Calculated properties

Q: What does r2SCAN give for K2Mg2Si2O7 (P-31m, trigonal)?
A: The bulk modulus K is 122 GPa.

Task: estimate the r²SCAN+rVV10 result for CrIrTe (Cmcm).
Answer: bulk modulus K 51 GPa

Task: estimate the r2SCAN result for Gd4Cu2O (I4/mmm, tetragonal).
Answer: bulk modulus K 73 GPa

Q: What does r2SCAN give for La2PdP2 (P63/mmc, hexagonal)?
A: The bulk modulus K is 94 GPa.

Task: estimate the SevenNet-0 (machine-learned potential) result for MoPt5 (Cmmm, orthorhombic).
Answer: bulk modulus K 241 GPa

Q: What does r2SCAN give for G-phase Hf6Ni16Ge7?
A: The bulk modulus K is 199 GPa.

Task: estimate the r2SCAN result for Y2Ga8Al (P4/mmm, tetragonal).
Answer: bulk modulus K 70 GPa

Task: estimate the HSE06 result for LuSc2ZnN (P4/mmm).
Answer: bulk modulus K 107 GPa

Q: What does r²SCAN+rVV10 give for C2H5LiO2 (Pbca)?
A: The bulk modulus K is 20 GPa.

Task: estimate the r²SCAN+rVV10 result for Sr2ZrTe4 (Pbam, orthorhombic).
Answer: bulk modulus K 38 GPa

Q: What does r2SCAN give for Ti4AuC2S (P-6m2, hexagonal)?
A: The bulk modulus K is 177 GPa.

Task: estimate the r2SCAN result for Ba4Nb4O11 (P4/mmm, tetragonal).
Answer: bulk modulus K 162 GPa

Q: What does r²SCAN+rVV10 give for TeO3 (P-31c, trigonal)?
A: The bulk modulus K is 148 GPa.

Task: estimate the r²SCAN+rVV10 result for La2MgCoBi (P4/mmm, tetragonal).
Answer: bulk modulus K 57 GPa

Task: estimate the r2SCAN result for Ba2Ag4GaSn3 (P-4m2, tetragonal).
Answer: bulk modulus K 54 GPa

Q: What does r²SCAN+rVV10 give for CeAgBiS4 (Imma, orthorhombic)?
A: The bulk modulus K is 60 GPa.

Q: What does PET-MAD-S 1.6 (machine-learned potential) give for Y2Ga2Ti2N (I4/mmm, tetragonal)?
A: The bulk modulus K is 58 GPa.

Q: What does r2SCAN give for Mg9Si5 (R32, rhombohedral)?
A: The bulk modulus K is 61 GPa.

Task: estimate the SevenNet-0 (machine-learned potential) result for TiCu2Ga (F-43m, cubic).
Answer: bulk modulus K 133 GPa

Q: What does r2SCAN give for Sc6Ni2Cu (Immm, orthorhombic)?
A: The bulk modulus K is 79 GPa.

Q: What does r²SCAN+rVV10 give for In4AsSe (P-3m1, trigonal)?
A: The bulk modulus K is 45 GPa.

Task: estimate the r²SCAN+U result for Mg5VO6 (C2/m, monoclinic).
Answer: bulk modulus K 170 GPa

Q: What does PET-MAD-S 1.6 (machine-learned potential) give for Li2CdSiS4 (I-42m)?
A: The bulk modulus K is 45 GPa.

Task: estimate the r2SCAN result for La3Os2O10 (C2/m, monoclinic).
Answer: bulk modulus K 133 GPa